Computed values

## cubic TiRhZnAl (space group F-43m, #216)
r2SCAN results
N(E_F): 0.13 per eV per atom

## tetragonal Sr2CaAuN (space group P4/mmm, #123)
r²SCAN+rVV10 results
mean Bader atomic volume of strontium: 20.4 Å³
mean Bader atomic volume of calcium: 15.8 Å³
mean Bader atomic volume of gold: 49.7 Å³
mean Bader atomic volume of nitrogen: 20.3 Å³

## monoclinic SrAg3Ga9 (space group C2/m, #12)
r2SCAN results
enthalpy of formation: -0.07 eV per atom

## triclinic K2Zn(H2P2O7)2·2H2O (space group P-1, #2), self-trapped hole
r2SCAN results
trapping energy: 1.34 eV
E_t − E_v: 3.12 eV
distortion energy E_dist: 1.78 eV